Calculated properties

Calculations on Ba2CaF8 (C2/m) with r²SCAN yield a calculated band gap in the semiconducting spin channel of 7.97 eV.